DFT results

hexagonal Au2GaMg [P63/mmc, no. 194]
functional: r2SCAN
incompressibility: 107 GPa

tetragonal AuGe2PdSr [I-4m2, no. 119]
functional: r2SCAN
incompressibility: 84 GPa